Computed values

Crystal & Symmetry & Functional & Result \\
\hline
Heusler FeCo$_{2}$Ga & - & BEEF-vdW & volume of the conventional unit cell (16 atoms) 188.5 Å³ \\
Ta$_{3}$SiO$_{6}$ & #148 & r²SCANh & unit cell volume (hexagonal axes) 729.0 Å³; number of atoms in the cell 60 \\
Ca$_{16}$CeSi$_{7}$O$_{32}$ & #6 & PBE0 & volume of the conventional unit cell 790.2 Å³; number of formula units Z 1 \\
GaPbIO$_{6}$ & #149 & r2SCAN meta-GGA & volume of the conventional unit cell (9 atoms) 125.0 Å³ \\
TiCrC2 & R-3m & MACE-MPA-0 (machine-learned potential) & cell volume V (hexagonal axes, 12 atoms) 106.9 Å³ \\
Sr$_{5}$Zr$_{2}$Ti$_{2}$NbN$_{10}$ & #75 & r²SCAN+rVV10 & unit cell volume (Z = 2) 623.6 Å³ \\
rhombohedral Ni3Se2 & R32 & r2SCAN meta-GGA & cell volume V (hexagonal axes) 222.9 Å³; number of formula units Z 3; volume per atom 14.86 Å³ \\
AuLi$_{4}$ & #87 & r2SCAN meta-GGA & unit cell volume 159.7 Å³; number of atoms in the cell 10 \\